DFT results

| Formula | Space group | Theory | Result |
|---|---|---|---|
| cubic tantalum mononitride | - | r2SCAN+rVV10 | volume of the conventional unit cell 84.48 Å³; number of atoms in the cell 8 |
| Mn5Fe2Ni7 | P4/mmm | MEAM (force field) | volume of the conventional unit cell (Z = 1) 163.8 Å³ |
| LaEuPd6 | P4/mmm | r²SCAN | unit-cell volume 145.8 Å³; number of atoms in the cell 8 |
| Sc3Ag2Ga | P4/mmm | r²SCAN | cell volume V (Z = 1) 117.0 Å³ |